Calculated properties

Li2BeGeSe4 in I-4
functional: r²SCAN
energy above the hull (EAH): 0.0 meV atom⁻¹
cohesion energy: 3.55 eV atom⁻¹
mass per unit volume: 3.95 g/cm3

TmTiO3Cl in C2/m
functional: r²SCAN
remark: 4f levels left out
energy above the hull (EAH): 0.0 meV atom⁻¹
mass per unit volume: 5.75 g/cm3

CsRbBeI4 in P21/m
functional: r2SCAN+rVV10
energy above the hull (EAH): 0.0 meV atom⁻¹
cohesion energy: 2.95 eV atom⁻¹
mass per unit volume: 4.24 g/cm3
ΔE_f with SOC: -1.314 eV atom⁻¹

CsNb4Cl11 in Pmma
functional: r²SCAN
energy above the hull (EAH): 0.0 meV atom⁻¹
cohesion energy: 4.22 eV atom⁻¹
mass per unit volume: 3.79 g/cm3

NiCoGaO4 in P4122
functional: r2SCAN+U
energy above the hull (EAH): 0.0 meV atom⁻¹
mass per unit volume: 6.17 g/cm3

SrVMoO6 in P1
functional: r2SCAN+U
energy above the hull (EAH): 94 meV atom⁻¹
mass per unit volume: 4.49 g/cm3

Li3V2O4F2 in P21/m
functional: r2SCAN+U
energy above the hull (EAH): 79 meV atom⁻¹
mass per unit volume: 3.28 g/cm3

CsErMnCl6 in P312
functional: r2SCAN+U+rVV10
remark: 4f levels left out
energy above the hull (EAH): 37 meV atom⁻¹
mass per unit volume: 3.18 g/cm3
total moment (4f moments not included): 5 μB per formula unit

Ca2TmPaO6 in R3
functional: r²SCAN
remark: 4f levels left out
energy above the hull (EAH): 40 meV atom⁻¹
mass per unit volume: 6.56 g/cm3

C13H9N3O in Cc
functional: r2SCAN+rVV10
energy above the hull (EAH): 294 meV atom⁻¹
cohesion energy: 5.30 eV atom⁻¹
mass per unit volume: 1.45 g/cm3

C9H21O4P in P63
functional: r2SCAN+rVV10
energy above the hull (EAH): 126 meV atom⁻¹
cohesion energy: 4.23 eV atom⁻¹
mass per unit volume: 1.34 g/cm3

CsIn2Br3 in Pmc21
functional: r2SCAN+rVV10
energy above the hull (EAH): 46 meV atom⁻¹
cohesion energy: 2.90 eV atom⁻¹
mass per unit volume: 4.61 g/cm3

CaAg2GeSe4 in Pmn21
functional: r2SCAN+rVV10
energy above the hull (EAH): 79 meV atom⁻¹
cohesion energy: 3.61 eV atom⁻¹
mass per unit volume: 4.97 g/cm3

LiTlCrO4 in P63
functional: r²SCAN
energy above the hull (EAH): 0.0 meV atom⁻¹
cohesion energy: 4.49 eV atom⁻¹
mass per unit volume: 4.85 g/cm3
ΔE_f with SOC: -1.815 eV atom⁻¹

NaLaZnTe3 in Cmcm
functional: r2SCAN+rVV10
energy above the hull (EAH): 58 meV atom⁻¹
cohesion energy: 3.64 eV atom⁻¹
mass per unit volume: 5.25 g/cm3
ΔE_f with SOC: -1.210 eV atom⁻¹

NaLi2Co(CO3)(PO4) in P21
functional: r2SCAN+U
energy above the hull (EAH): 38 meV atom⁻¹
mass per unit volume: 3.04 g/cm3